With r2SCAN with HSE06 band edges, we obtain for a S atom occupying a F lattice site in cesium hexafluorohafnate (space group #164) (defect formation energy minimized over growth conditions) (remark: further charges may be stable) a charge-state +3 formation energy (E_F at the VB maximum) of -6.93 eV, a charge-state +2 formation energy (E_F at the VB maximum) of -4.11 eV, a charge-state +1 formation energy (E_F at the VB maximum) of -1.78 eV, a charge-state 0 formation energy (E_F at the VB maximum) of 1.96 eV and a charge-state -1 formation energy (E_F at the VB maximum) of 7.29 eV.
With r2SCAN+rVV10, we obtain for C10H8CdClN3S (space group P-1) a band gap pressure coefficient of -22.1 meV/GPa, a calculated volume deformation potential of the band gap a_V of 0.34 eV and a bulk modulus of 15.6 GPa.
Calculations on RuPtAl2 (space group Fm-3m) with r2SCAN yield a formation energy per atom of -1.0 eV per atom.
With HSE06, we obtain for Rb2PuSe3 (space group #12) a calculated energy gap of 1.2 eV.